Simulation summary

| compound | space group | functional | remark | result |
|---|---|---|---|---|
| Mn5Ru | Cmmm | SevenNet-0 (machine-learned potential) | doubtful: it relaxed to a cell whose proportions differ from the given one's by over 8% | cell volume 134.4 Å³; number of atoms in the cell 12; volume per atom 11.20 Å³ |
| Cu1 O1 Se1 Y1 | #129 | r2SCAN | - | volume of the conventional unit cell 131.0 Å³; number of formula units Z 2 |
| Ga1 In3 N4 | #156 | LDA | - | conventional cell volume 114.6 Å³; number of formula units Z 1 |
| Ca2 Cu3 O6 | #12 | PBEsol | - | cell volume V (Z = 2) 277.6 Å³ |
| Fe1 Li1 Pd2 | #123 | r2SCAN | - | unit cell volume 53.88 Å³; number of atoms in the cell 4 |
| Al2 As4 Ba2 Sr1 | #12 | PBEsol | - | unit cell volume 491.6 Å³; number of atoms in the cell 18; volume per atom 27.31 Å³ |
| Mg1 Nd1 Ni4 | #216 | r2SCAN | - | cell volume 347.5 Å³; number of formula units Z 4; volume per atom 14.48 Å³ |
| O7 W2 Zr1 | #2 | r²SCAN+rVV10 | - | unit cell volume 946.4 Å³; number of formula units Z 8; volume per atom 11.83 Å³ |
| Cd1 Mg1 Se3 Zn1 | #156 | PBEsol | - | conventional cell volume (Z = 1) 122.2 Å³ |
| FePd | P63/mmc | PBE | - | volume of the conventional unit cell 55.96 Å³; number of atoms in the cell 4 |
| Sc2Rh4ZnGa | P4/mmm | PBEsol | - | unit cell volume 116.2 Å³; number of atoms in the cell 8; volume per atom 14.53 Å³ |
| PbZn3Se2Te2 | Pm | MACE-MPA-0 (machine-learned potential) | - | cell volume V (8 atoms) 240.0 Å³; volume per atom 30.00 Å³ |
| Na2Cu5Si4O14 | P-1 | r2SCAN | - | unit cell volume 299.5 Å³; number of formula units Z 1; volume per atom 11.98 Å³ |
| PbSnSe2 | C2/m | PBEsol | - | cell volume V (24 atoms) 654.9 Å³; volume per atom 27.29 Å³ |
| ScAu2Sn | P4/mmm | r2SCAN | - | unit cell volume 78.26 Å³; number of formula units Z 1 |
| Cd1 Hg2 S3 | #44 | HSE06 | - | unit-cell volume 309.6 Å³; number of atoms in the cell 12; volume per atom 25.80 Å³ |
| O7 Sc2 Si1 Sn1 | #8 | rigid-ion Morse (force field) | doubtful: it relaxed to a cell whose proportions differ from the given one's by over 8% | unit cell volume (Z = 2) 295.9 Å³; volume per atom 13.45 Å³ |
| Mn1 Nb1 Ru1 Ti1 | #35 | PBEsol | - | cell volume V 112.3 Å³; number of atoms in the cell 8 |
| CdHgNi4O8 | I-4m2 | PBE | - | unit cell volume 319.9 Å³; number of atoms in the cell 28 |
| Mo6RuAl | Pm-3 | r²SCAN+SOC | - | cell volume 121.8 Å³; number of atoms in the cell 8 |
| Co1 O12 V5 | #1 | r²SCAN+U | - | unit cell volume (18 atoms) 240.8 Å³; volume per atom 13.38 Å³ |
| Co3 Fe1 O8 Zn2 | #166 | r²SCAN+U | - | unit cell volume (hexagonal axes) 409.1 Å³; number of atoms in the cell 42; volume per atom 9.740 Å³ |
| As1 Sc1 Ti2 | #63 | r2SCAN | - | volume of the unit cell (Z = 4) 289.9 Å³; volume per atom 18.12 Å³ |
| Ag1 Mo3 O10 | #13 | r²SCAN+U | - | unit-cell volume (Z = 2) 381.4 Å³ |